First-principles data

PET-OMat-S (machine-learned potential) gives tetragonal Ag₈Sn (space group I4/mmm, No. 139) a unit cell volume (18 atoms) of 333.3 Å³. GGA-PBEsol gives matlockite-type SrFCl (space group P4/nmm, No. 129) a unit cell volume of 115.7 Å³ and a number of atoms in the cell of 6. r2SCAN+D3(BJ) gives monoclinic Bi₂Sb₂STe₅ (space group Cm, No. 8) a unit cell volume of 651.3 Å³ and a number of formula units Z of 2. r2SCAN+D4 predicts that triclinic As₄S₄·2H₂O (space group P1, No. 1) has a unit cell volume of 273.4 Å³ and a number of atoms in the cell of 14. r2SCAN+U+rVV10 gives trigonal Cs₃Cu₂MnCl₉ (space group P3̄m1, No. 164) a unit cell volume of 364.5 Å³ and a number of formula units Z of 1. r2SCAN meta-GGA predicts that orthorhombic Tc₄Os₃Al (space group Pmma, No. 51) has a unit cell volume of 452.5 Å³ and a number of formula units Z of 4. r2SCAN meta-GGA gives Ni2Pt2H (space group R-3m) a unit cell volume (hexagonal axes, 15 atoms) of 163.5 Å³. GGA-PBEsol predicts that YInOSe2 (space group P4/nmm) has a unit cell volume of 207.2 Å³ and a number of atoms in the cell of 10. PET-OMat-S (machine-learned potential) predicts that tetragonal HfTi₂Si₂ (space group P4/mbm, No. 127) has a unit cell volume (10 atoms) of 161.8 Å³ and a volume per atom of 16.18 Å³. GGA-PBEsol predicts that Pb2CdS2Te (space group Cm) has a unit cell volume of 311.7 Å³ and a number of atoms in the cell of 12. r2SCAN+U predicts that ErNi2ScO5 (space group P-1) has a unit cell volume (Z = 4) of 383.4 Å³. EAM (force field) predicts that tetragonal ZrTa₅Pt₂ (space group P4̄m2, No. 115) has a unit cell volume (8 atoms) of 149.0 Å³. SG4 predicts that orthorhombic Y₂ScRh₃Ni₃In₃ (space group Imm2, No. 44) has a unit cell volume of 400.3 Å³ and a number of atoms in the cell of 24. r2SCAN meta-GGA gives monoclinic Y₂ON (space group C2/c, No. 15) a unit cell volume (32 atoms) of 454.1 Å³. GGA-PBE predicts that hexagonal CrCo₃C₃ (space group P6₃/mmc, No. 194) has a unit cell volume of 126.3 Å³ and a number of formula units Z of 2. r2SCAN meta-GGA gives orthorhombic MnFeCoAs (space group Cmcm, No. 63) a unit cell volume (Z = 4) of 217.1 Å³ and a volume per atom of 13.57 Å³.